Simulation summary

- LiMg₆FeO₈ in P4/mmm: PBE+U conventional cell volume 151.0 Å³, number of formula units Z 1
- TbCr2B6 in Immm: GGA-PBE conventional cell volume 165.4 Å³, number of atoms in the cell 18, volume per atom 9.190 Å³